DFT results

PtFeSc2C (P4/mmm, No. 123) / r2SCAN with spin–orbit coupling / MAE per unit volume -6.41 MJ/m³ / E_MCA -3.0 meV per magnetic atom
Fe2BaS3 (Pm, No. 6) / r2SCAN with spin–orbit coupling / MAE per unit volume 0.13 MJ/m³ / E_MCA 0.053 meV per magnetic atom
MnSnF6 (Fm-3m) / r2SCAN with spin–orbit coupling / MAE per unit volume -0.043 MJ/m³ / E_MCA -0.037 meV per magnetic atom
NiCrSe4 (C2/m) / r2SCAN with spin–orbit coupling / MAE per unit volume 0.72 MJ/m³ / E_MCA 0.53 meV per magnetic atom
MnZnK2F6 (Fm-3m, No. 225) / r2SCAN with spin–orbit coupling / MAE per unit volume -0.038 MJ/m³ / E_MCA -0.033 meV per magnetic atom
CrSrTl2Cl6 (P-1, No. 2) / r2SCAN with spin–orbit coupling / MAE per unit volume 0.22 MJ/m³ / E_MCA 0.38 meV per magnetic atom / spin magnetization 0.17 T
Mn2Ba2S5 (P4/mmm, No. 123) / r2SCAN with spin–orbit coupling / MAE per unit volume 0.078 MJ/m³ / E_MCA 0.053 meV per magnetic atom
BaF3 (Pmmn, No. 59) / r2SCAN with spin–orbit coupling / MAE per unit volume 0.036 MJ/m³ / E_MCA 0.0074 meV per magnetic atom
ZrMnO4 (P2/c, No. 13) / r2SCAN with spin–orbit coupling / MAE per unit volume 0.084 MJ/m³ / E_MCA 0.033 meV per magnetic atom
Co6TaSc5 (Immm, No. 71) / r2SCAN with spin–orbit coupling / MAE per unit volume 0.27 MJ/m³ / E_MCA 0.052 meV per magnetic atom / spin magnetization 0.17 T
Au5CuMn (P4/mmm, No. 123) / r2SCAN with spin–orbit coupling / MAE per unit volume 0.85 MJ/m³ / E_MCA 0.64 meV per magnetic atom
VOF (Pnma) / r2SCAN with spin–orbit coupling / MAE per unit volume 0.12 MJ/m³ / E_MCA 0.023 meV per magnetic atom / spin magnetization 0.78 T
PdCoLaGe2 (I-4m2, No. 119) / r2SCAN with spin–orbit coupling / MAE per unit volume 0.12 MJ/m³ / E_MCA 0.067 meV per magnetic atom
AuPd3Fe (C2/c, No. 15) / r2SCAN with spin–orbit coupling / MAE per unit volume 0.45 MJ/m³ / dimensionless magnetic hardness (κ) 1.19 / upper limit of the energy product 79 kJ/m³ / spin magnetization 0.63 T
Sn2MnBa3O9 (P-3m1, No. 164) / r2SCAN with spin–orbit coupling / MAE per unit volume 0.0096 MJ/m³ / E_MCA 0.012 meV per magnetic atom
ScMnRbTe3 (Cmcm, No. 63) / r2SCAN with spin–orbit coupling / MAE per unit volume 0.16 MJ/m³ / E_MCA 0.19 meV per magnetic atom
TaMn2Pt (P4/mmm) / r2SCAN with spin–orbit coupling / MAE per unit volume -1.72 MJ/m³ / E_MCA -0.32 meV per magnetic atom / spin magnetization 0.98 T
FeMo3B3 (Cmcm, No. 63) / r2SCAN with spin–orbit coupling / MAE per unit volume 0.87 MJ/m³ / E_MCA 0.39 meV per magnetic atom / μ₀H_a 8.1 T / dimensionless magnetic hardness (κ) 3.90 / upper limit of the energy product 14 kJ/m³ / spin magnetization 0.27 T
Ni8Pt2Sb (C2/m) / r2SCAN with spin–orbit coupling / MAE per unit volume 4.57 MJ/m³ / E_MCA 0.48 meV per magnetic atom / dimensionless magnetic hardness (κ) 6.17 / upper limit of the energy product 30 kJ/m³ / spin magnetization 0.39 T
IrNi3Co2 (C2/m, No. 12) / r2SCAN with spin–orbit coupling / MAE per unit volume 5.28 MJ/m³ / E_MCA 0.45 meV per magnetic atom / μ₀H_a 11 T / dimensionless magnetic hardness (κ) 2.22 / upper limit of the energy product 268 kJ/m³ / spin magnetization 1.16 T
Pt12VTi3 (P4/mmm, No. 123) / r2SCAN with spin–orbit coupling / MAE per unit volume 0.0099 MJ/m³ / E_MCA 0.015 meV per magnetic atom / spin magnetization 0.09 T
ZrCrAgS4 (P2/m, No. 10) / r2SCAN with spin–orbit coupling / MAE per unit volume 0.0078 MJ/m³ / E_MCA 0.0070 meV per magnetic atom
Mn5Sb (Cmmm, No. 65) / r2SCAN with spin–orbit coupling / MAE per unit volume 0.18 MJ/m³ / E_MCA 0.021 meV per magnetic atom / μ₀H_a 1.2 T / dimensionless magnetic hardness (κ) 1.23 / upper limit of the energy product 30 kJ/m³ / spin magnetization 0.39 T
Ir2RuCo2 (C2/m, No. 12) / r2SCAN with spin–orbit coupling / MAE per unit volume 5.31 MJ/m³ / E_MCA 1.1 meV per magnetic atom